Calculated properties

[r²SCAN+U] Ca3MnO4 in C2/m: calculated electronic band gap = 3.5 eV